Compound; Space group; Theory; Result
Nb2Ni3Be12Ga2; R-3m; r²SCAN; "unit cell volume (hexagonal axes, 57 atoms) 574.6 Å³; volume per atom 10.08 Å³"
MgSe (magnesium selenide); R3m; r²SCAN; unit cell volume (hexagonal axes, 18 atoms) 473.3 Å³
C8H9ClN4O; P-1; r2SCAN+rVV10; unit cell volume (Z = 2) 436.1 Å³
La17MnSn6O36 (lanthanum manganese tin oxide); P1; r²SCAN; "unit cell volume (60 atoms) 1033 Å³; volume per atom 17.21 Å³"
ScRhPtSn intermetallic; I-4m2; r²SCAN; unit cell volume (Z = 2) 134.9 Å³
Ba2HgMoO6 (barium mercury molybdenum oxide); Fm-3m; HSE06; unit cell volume (40 atoms) 596.8 Å³
Al2BAs3; P3m1; PBEsol; "unit cell volume 119.0 Å³; number of atoms in the cell 6"
Al4PN2Sb; Pmm2; PBEsol; "unit cell volume 129.0 Å³; number of formula units Z 1"